Computed values

Task: estimate the r2SCAN+U result for trigonal KBaUBr<sub>6</sub> (potassium barium uranium bromide) (P-31c).
Answer: m*<sub>DOS</sub> (electrons) 7.6 m₀, effective conduction band density of states (300 K) 5.3e+20 cm⁻³, energy offset of the next same-spin conduction band 0.00 eV, energy separation to the opposite-spin conduction band minimum 0.34 eV, m<sub>h</sub>* (DOS) 33 m₀ and valence-band effective DOS at 300 K 4.8e+21 cm⁻³

Q: What does DFT-r2SCAN give for cubic Ba<sub>4</sub>Pu<sub>3</sub>MoO<sub>12</sub> (barium plutonium molybdenum oxide) (Im-3m)?
A: The m*<sub>DOS</sub> (electrons) is 0.92 m₀, the effective conduction band density of states (300 K) is 2.2e+19 cm⁻³, the energy offset of the next same-spin conduction band is 0.05 eV, the energy separation to the opposite-spin conduction band minimum is 0.50 eV, the effective hole mass is 12 m₀ and the m<sub>h</sub>* (DOS) is 12 m₀.